## AlIn4GaSe6 in #8
HSE06+D3 results
conventional cell volume (24 atoms): 681.8 Å³

## Re in #63
PBE results
conventional cell volume (4 atoms): 59.73 Å³

## Li5AuSb2 in #166
r2SCAN+rVV10 results
conventional cell volume (hexagonal axes, Z = 3): 484.3 Å³

## MgCd3As8 in C222
r2SCAN results
conventional cell volume: 603.1 Å³
number of atoms in the cell: 24
volume per atom: 25.13 Å³

## BaMnO3 in #186
PBEsol results
conventional cell volume (Z = 2): 134.0 Å³
volume per atom: 13.40 Å³

## Na2Li2TiS2O2 in #12
MACE-MPA-0 (machine-learned potential) results
conventional cell volume: 255.8 Å³
number of atoms in the cell: 18
volume per atom: 14.21 Å³

## huntite-type YFe3(BO3)4 in R32
r2SCAN+U results
conventional cell volume (hexagonal axes): 598.8 Å³
number of formula units Z: 3

## sulvanite Cu3NbTe4 in #215
r2SCAN+rVV10 results
conventional cell volume: 205.9 Å³
number of atoms in the cell: 8
volume per atom: 25.74 Å³

## Nb8TlC4 in #12
r2SCAN results
conventional cell volume (Z = 2): 380.6 Å³
volume per atom: 14.64 Å³

## C4H5N3O2 in #1
PBEsol+D3(BJ) results
conventional cell volume: 128.7 Å³
number of atoms in the cell: 14

## MnFeCo3Ni3 in #99
MACE-MPA-0 (machine-learned potential) results
conventional cell volume: 90.27 Å³
number of formula units Z: 1

## ZnCd3Hg6S4Te6 in Pm
PET-OMat-S+D3(BJ) (machine-learned potential) results
conventional cell volume: 606.4 Å³
number of formula units Z: 1
volume per atom: 30.32 Å³

## Ta6VRu in #139
r2SCAN results
conventional cell volume (16 atoms): 269.6 Å³
volume per atom: 16.85 Å³

## KBaMnO3 in #64
PBE+U results
conventional cell volume (Z = 8): 892.8 Å³

## In2Ga2PAsSb2 in #38
MACE-MPA-0 (machine-learned potential) results
conventional cell volume: 462.1 Å³
number of formula units Z: 2
volume per atom: 28.88 Å³

## BaBe2As2 in #139
r2SCAN+rVV10 results
conventional cell volume: 195.7 Å³
number of formula units Z: 2
volume per atom: 19.57 Å³